[r²SCAN] Pt2Ca3 in R-3 (remark: metallic, and in good metals electrons carry most of the heat): bulk over shear modulus = 2.19, longitudinal sound speed = 3.50 km/s, transverse sound speed = 1.87 km/s, mean sound speed = 2.09 km/s, Debye temperature = 212 K, minimum lattice thermal conductivity = 0.47 W/(m K)